First-principles data

r2SCAN+U run on MnCo2Na2O6 (space group C2/m) finished: electron density-of-states effective mass = 3.2 m₀, Nc at 300 K = 1.5e+20 per cm³, E(next same-spin CB) − E(lowest CB) = 0.13 eV, energy of the opposite-spin conduction band minimum above the CBM = 0.48 eV, hole effective mass = 3.8 m₀, effective hole mass for density of states calculations = 6.4 m₀
r2SCAN+rVV10 run on GaAuCd2Te4 (space group I-42m) finished: electron density-of-states effective mass = 0.051 m₀, Nc at 300 K = 2.9e+17 per cm³, splitting between the lowest and second-lowest conduction bands = 1.76 eV, hole effective mass = 0.45 m₀, effective hole mass for density of states calculations = 0.56 m₀, NV (300 K) = 1.1e+19 per cm³
r2SCAN+rVV10 run on BeCl2·4H2O (space group P21/c) finished: electron density-of-states effective mass = 0.47 m₀, Nc at 300 K = 8.1e+18 per cm³, splitting between the lowest and second-lowest conduction bands = 0.91 eV, hole effective mass = 8.7 m₀, effective hole mass for density of states calculations = 9.8 m₀, NV (300 K) = 7.7e+20 per cm³
r2SCAN meta-GGA run on Na5HfAs3 (space group P21/c) finished: electron density-of-states effective mass = 8.7 m₀, Nc at 300 K = 6.4e+20 per cm³, splitting between the lowest and second-lowest conduction bands = 0.00 eV, hole effective mass = 1.5 m₀, effective hole mass for density of states calculations = 2.5 m₀, NV (300 K) = 9.6e+19 per cm³
r2SCAN meta-GGA run on SnTl2K2O6 (space group C2/m) finished: electron density-of-states effective mass = 0.38 m₀, Nc at 300 K = 5.8e+18 per cm³, splitting between the lowest and second-lowest conduction bands = 2.97 eV, hole effective mass = 4.1 m₀, effective hole mass for density of states calculations = 9.6 m₀, NV (300 K) = 7.5e+20 per cm³
r2SCAN+rVV10 run on K2LiTmCl6 (space group P21/c) finished: electron density-of-states effective mass = 6.4 m₀, Nc at 300 K = 4.1e+20 per cm³, splitting between the lowest and second-lowest conduction bands = 0.00 eV, hole effective mass = 5.1 m₀, effective hole mass for density of states calculations = 12 m₀, NV (300 K) = 1.1e+21 per cm³
r2SCAN meta-GGA run on K7CaLu2B15O30 (space group R32) finished: electron density-of-states effective mass = 0.63 m₀, Nc at 300 K = 1.3e+19 per cm³, splitting between the lowest and second-lowest conduction bands = 0.93 eV, hole effective mass = 4.4 m₀, effective hole mass for density of states calculations = 11 m₀, NV (300 K) = 9.1e+20 per cm³
r2SCAN+rVV10 run on antifluorite potassium selenide finished: electron density-of-states effective mass = 0.34 m₀, Nc at 300 K = 4.9e+18 per cm³, splitting between the lowest and second-lowest conduction bands = 3.17 eV, hole effective mass = 18 m₀, effective hole mass for density of states calculations = 39 m₀, NV (300 K) = 6.2e+21 per cm³
r2SCAN+rVV10 run on Cu2RbICl2 (space group P21/m) finished: electron density-of-states effective mass = 0.41 m₀, Nc at 300 K = 6.7e+18 per cm³, splitting between the lowest and second-lowest conduction bands = 1.16 eV, hole effective mass = 6.2 m₀, effective hole mass for density of states calculations = 6.2 m₀, NV (300 K) = 3.9e+20 per cm³
r2SCAN+rVV10 run on LaYS3 (lanthanum yttrium sulfide) (space group P21/m) finished: electron density-of-states effective mass = 0.61 m₀, Nc at 300 K = 1.2e+19 per cm³, splitting between the lowest and second-lowest conduction bands = 0.77 eV, hole effective mass = 0.84 m₀, effective hole mass for density of states calculations = 1.6 m₀, NV (300 K) = 5e+19 per cm³
r2SCAN meta-GGA run on NaTbSi2O6 (space group P-1) finished: electron density-of-states effective mass = 0.56 m₀, Nc at 300 K = 1e+19 per cm³, splitting between the lowest and second-lowest conduction bands = 1.47 eV, hole effective mass = 3.9 m₀, effective hole mass for density of states calculations = 6.1 m₀, NV (300 K) = 3.7e+20 per cm³
r2SCAN meta-GGA run on Rb3LiPu2O9 (space group P-3m1) finished: electron density-of-states effective mass = 7.1 m₀, Nc at 300 K = 4.8e+20 per cm³, E(next same-spin CB) − E(lowest CB) = 0.00 eV, hole effective mass = 3.0 m₀, effective hole mass for density of states calculations = 7.3 m₀, NV (300 K) = 4.9e+20 per cm³
r2SCAN meta-GGA run on VCaSeO6 (space group P-31c) finished: electron density-of-states effective mass = 7.6 m₀, Nc at 300 K = 5.3e+20 per cm³, E(next same-spin CB) − E(lowest CB) = 0.00 eV, hole effective mass = 6.4 m₀, effective hole mass for density of states calculations = 9.2 m₀, NV (300 K) = 7e+20 per cm³
r2SCAN meta-GGA run on CsH3P2O7·H2O (space group P-1) finished: electron density-of-states effective mass = 0.51 m₀, Nc at 300 K = 9e+18 per cm³, splitting between the lowest and second-lowest conduction bands = 1.97 eV, hole effective mass = 19 m₀, effective hole mass for density of states calculations = 16 m₀, NV (300 K) = 1.7e+21 per cm³
r2SCAN meta-GGA run on Ga2S3 (gallium(III) sulfide) (space group P6122) finished: electron density-of-states effective mass = 0.29 m₀, Nc at 300 K = 3.9e+18 per cm³, splitting between the lowest and second-lowest conduction bands = 0.20 eV, hole effective mass = 1.2 m₀, effective hole mass for density of states calculations = 1.5 m₀, NV (300 K) = 4.4e+19 per cm³
r2SCAN meta-GGA run on PuLiKS3 (space group Cmcm) finished: electron density-of-states effective mass = 9.1 m₀, Nc at 300 K = 6.9e+20 per cm³, E(next same-spin CB) − E(lowest CB) = 0.00 eV, energy of the opposite-spin conduction band minimum above the CBM = 1.17 eV, hole effective mass = 1.6 m₀, effective hole mass for density of states calculations = 3.0 m₀
r2SCAN meta-GGA run on Mo2AgK3O8 (space group P-3m1) finished: electron density-of-states effective mass = 14 m₀, Nc at 300 K = 1.3e+21 per cm³, splitting between the lowest and second-lowest conduction bands = 0.01 eV, hole effective mass = 24 m₀, effective hole mass for density of states calculations = 19 m₀, NV (300 K) = 2.1e+21 per cm³
r2SCAN meta-GGA run on CaCu(CO3)2 (space group P-1) finished: electron density-of-states effective mass = 18 m₀, Nc at 300 K = 1.9e+21 per cm³, E(next same-spin CB) − E(lowest CB) = 3.45 eV, energy of the opposite-spin conduction band minimum above the CBM = 3.45 eV, hole effective mass = 4.3 m₀, effective hole mass for density of states calculations = 2.8 m₀
r2SCAN meta-GGA run on WZrSrO6 (space group P-31c) finished: electron density-of-states effective mass = 2.8 m₀, Nc at 300 K = 1.2e+20 per cm³, splitting between the lowest and second-lowest conduction bands = 0.03 eV, hole effective mass = 3.4 m₀, effective hole mass for density of states calculations = 6.5 m₀, NV (300 K) = 4.2e+20 per cm³
r2SCAN+rVV10 run on Cm2SeCl4 (space group C2/c) finished: electron density-of-states effective mass = 33 m₀, Nc at 300 K = 4.9e+21 per cm³, E(next same-spin CB) − E(lowest CB) = 0.00 eV, hole effective mass = 2.0 m₀, effective hole mass for density of states calculations = 6.1 m₀, NV (300 K) = 3.8e+20 per cm³
r2SCAN meta-GGA run on Zn2(PO4)(OH) (zinc hydroxyphosphate) (space group Pnnm) finished: electron density-of-states effective mass = 0.43 m₀, Nc at 300 K = 7e+18 per cm³, splitting between the lowest and second-lowest conduction bands = 2.03 eV, hole effective mass = 2.5 m₀, effective hole mass for density of states calculations = 4.4 m₀, NV (300 K) = 2.3e+20 per cm³
r2SCAN meta-GGA run on Pt3CaO6 (space group Cmmm) finished: electron density-of-states effective mass = 3.0 m₀, Nc at 300 K = 1.3e+20 per cm³, splitting between the lowest and second-lowest conduction bands = 0.16 eV, hole effective mass = 0.89 m₀, effective hole mass for density of states calculations = 5.3 m₀, NV (300 K) = 3.1e+20 per cm³
r2SCAN meta-GGA run on Ce(SH)2Cl (space group P21/m) finished: electron density-of-states effective mass = 43 m₀, Nc at 300 K = 7e+21 per cm³, E(next same-spin CB) − E(lowest CB) = 0.00 eV, effective hole mass for density of states calculations = 39 m₀, NV (300 K) = 6.2e+21 per cm³, splitting between the top valence band and the next same-spin band = 0.00 eV
r2SCAN meta-GGA run on PbBa2F8 (space group Cm) finished: electron density-of-states effective mass = 1.2 m₀, Nc at 300 K = 3.1e+19 per cm³, hole effective mass = 24 m₀, effective hole mass for density of states calculations = 25 m₀, NV (300 K) = 3.1e+21 per cm³, energy separation ΔE to the next valence band = 0.00 eV
r2SCAN meta-GGA run on YSeO3F (space group P21/c) finished: electron density-of-states effective mass = 3.1 m₀, Nc at 300 K = 1.3e+20 per cm³, splitting between the lowest and second-lowest conduction bands = 0.00 eV, hole effective mass = 3.4 m₀, effective hole mass for density of states calculations = 8.5 m₀, NV (300 K) = 6.2e+20 per cm³
r2SCAN meta-GGA run on LiSrTa2O6(OH) (space group Ama2) finished: electron density-of-states effective mass = 1.3 m₀, Nc at 300 K = 3.5e+19 per cm³, splitting between the lowest and second-lowest conduction bands = 0.27 eV, hole effective mass = 2.0 m₀, effective hole mass for density of states calculations = 4.1 m₀, NV (300 K) = 2.1e+20 per cm³
r2SCAN meta-GGA run on La8MgHf4O20 (space group Pm) finished: electron density-of-states effective mass = 6.2 m₀, Nc at 300 K = 3.8e+20 per cm³, splitting between the lowest and second-lowest conduction bands = 0.10 eV, hole effective mass = 4.2 m₀, effective hole mass for density of states calculations = 5.2 m₀, NV (300 K) = 3e+20 per cm³
r2SCAN meta-GGA run on NiCuSbSe3 (space group P212121) finished: electron density-of-states effective mass = 0.78 m₀, Nc at 300 K = 1.7e+19 per cm³, splitting between the lowest and second-lowest conduction bands = 0.27 eV, hole effective mass = 0.87 m₀, effective hole mass for density of states calculations = 2.7 m₀, NV (300 K) = 1.1e+20 per cm³
r2SCAN meta-GGA run on spinel sodium tungstate finished: electron density-of-states effective mass = 19 m₀, Nc at 300 K = 2.1e+21 per cm³, splitting between the lowest and second-lowest conduction bands = 0.00 eV, hole effective mass = 6.8 m₀, effective hole mass for density of states calculations = 13 m₀, NV (300 K) = 1.1e+21 per cm³
r2SCAN+U run on Co2CuF9 (space group C2) finished: electron density-of-states effective mass = 3.8 m₀, Nc at 300 K = 1.9e+20 per cm³, E(next same-spin CB) − E(lowest CB) = 0.55 eV, hole effective mass = 15 m₀, effective hole mass for density of states calculations = 20 m₀, NV (300 K) = 2.2e+21 per cm³
r2SCAN+rVV10 run on SnS2 (tin disulfide) (space group Ibam) finished: electron density-of-states effective mass = 0.36 m₀, Nc at 300 K = 5.4e+18 per cm³, splitting between the lowest and second-lowest conduction bands = 0.66 eV, hole effective mass = 1.3 m₀, effective hole mass for density of states calculations = 1.4 m₀, NV (300 K) = 4.1e+19 per cm³
r2SCAN+rVV10 run on C7H8N4 (space group P21212) finished: electron density-of-states effective mass = 1.8 m₀, Nc at 300 K = 6e+19 per cm³, splitting between the lowest and second-lowest conduction bands = 0.16 eV, hole effective mass = 7.5 m₀, effective hole mass for density of states calculations = 10 m₀, NV (300 K) = 8e+20 per cm³